Computed values

crystal  symmetry  theory  result
Fr2InGaCl6  Fm-3m  r²SCAN+rVV10  electric field gradient Vzz at Fr 0.00 ×10²¹ V/m²; electric field gradient Vzz at In 0.00 ×10²¹ V/m²; electric field gradient Vzz at Ga 0.00 ×10²¹ V/m²; electric field gradient Vzz at Cl 12.8 ×10²¹ V/m²; EFG asymmetry parameter η at the Cl site 0.00; magnitude of the Cl quadrupole coupling constant 25.3 MHz
Na3Sc2UTe6  C2/m  r²SCAN+rVV10  electric field gradient Vzz at Sc -0.38 ×10²¹ V/m²; EFG asymmetry parameter η at the Sc site 0.03; magnitude of the Sc quadrupole coupling constant 2.00 MHz; highest ν_NQR(Sc) 0.429 MHz
Sc4Nb2In3N3  C2/c  r²SCAN  electric field gradient Vzz at Nb 5.22 ×10²¹ V/m²; EFG asymmetry parameter η at the Nb site 0.38; magnitude of the Nb quadrupole coupling constant 40.4 MHz; highest ν_NQR(Nb) 6.65 MHz
CsEuF3  Pm-3m  r²SCAN  electric field gradient Vzz at Cs 0.00 ×10²¹ V/m²; electric field gradient Vzz at Eu 0.00 ×10²¹ V/m²; electric field gradient Vzz at F -0.16 ×10²¹ V/m²; EFG asymmetry parameter η at the F site 0.00
Y3Mg3Cu2Au  P-62m  r²SCAN  electric field gradient Vzz at Cu 2.54 ×10²¹ V/m²; EFG asymmetry parameter η at the Cu site 0.00; magnitude of the Cu quadrupole coupling constant 13.5 MHz; highest ν_NQR(Cu) 6.76 MHz
YRh5Sn2  Immm  r²SCAN  electric field gradient Vzz at Y 8.47 ×10²¹ V/m²; EFG asymmetry parameter η at the Y site 0.45; electric field gradient Vzz at Sn -12.9 ×10²¹ V/m²; EFG asymmetry parameter η at the Sn site 0.56
Li3CaCoN3  R-3  r²SCAN  electric field gradient Vzz at N 1.80 ×10²¹ V/m²; EFG asymmetry parameter η at the N site 0.68; magnitude of the N quadrupole coupling constant 0.892 MHz; highest ν_NQR(N) 0.821 MHz
MoRh2Ir  Ama2  r²SCAN  electric field gradient Vzz at Mo 2.76 ×10²¹ V/m²; EFG asymmetry parameter η at the Mo site 0.82; magnitude of the Mo quadrupole coupling constant 1.47 MHz; highest ν_NQR(Mo) 0.399 MHz